DFT results

K2Zn(SeO4)2·6H2O in P21/c
functional: DFT (r2SCAN)
ΔE_hull: 0.0 meV per atom
E_coh: 3.63 eV/atom
ρ: 2.60 g/cm³

PdF2-type CoF2, absolute temperature 300 K
functional: r2SCAN+U
phonon frequency at which cumulative κ_lat reaches 50% of the total: 78 1/cm
phonon frequency at which cumulative κ_lat reaches 90% of the total: 209 1/cm

NbZrSi2As2 in P4mm
functional: hybrid DFT (HSE06)
calculated electronic band gap: 0.0 eV

Ag4SiO4 in P42/n
functional: DFT (r2SCAN)
B0: 72 GPa

Ta2CuSr3O9 in C2/m
functional: DFT (r2SCAN)
remark: has imaginary modes; without LO-TO splitting
top zone-centre optical mode: 872 1/cm

FeH2P2O7 in C2/c
functional: hybrid DFT (HSE06)
calculated electronic band gap: 4.3 eV

CsSn2Cl5 in I4/mcm
functional: r2SCAN+rVV10
elastic stiffness constant C11: 30.0 GPa
elastic stiffness constant C12: 13.9 GPa
elastic stiffness constant C13: 9.9 GPa
elastic stiffness constant C33: 19.9 GPa
elastic stiffness constant C44: 11.3 GPa
elastic stiffness constant C66: 13.7 GPa

CdV2O10P2 in Fdd2
functional: r2SCAN+U
calculated min. direct gap: 1.68 eV
calculated band gap with SOC: 1.65 eV

(01-18)-oriented AlMg2B4O surface in R-3m
functional: DFT (r2SCAN)
E_vac − EF: 3.3 eV

C7H6Cu2I2N2 in P21/c
functional: r2SCAN+rVV10
occupation n_1s per H atom: 0.6
H 1s-band center vs. VBM (occupied states): -7.01 eV
occupation n_5p per I atom: 5.4
I 5p-band center vs. VBM (occupied states): -3.27 eV

In2AgSbTe2 in Cmc2_1, In vacancy, under the most favorable growth conditions for the defect
functional: r2SCAN+rVV10 with HSE06 band edges
remark: further charges may be stable
defect formation energy at mid-gap: 0.86 eV

GaRhCaSr in R3m
functional: DFT (PBEsol)
lowest zone-center optical phonon frequency (negative if imaginary): 80.80 1/cm
phonon-limited basal-plane resistivity at 300 K: 25.03 uOhm cm
phonon-limited electrical resistivity ρc at 300 K: 41.88 uOhm cm
electron-phonon coupling constant λ: 0.379
mean free path le of conduction electrons at 300 K: 6.569 nm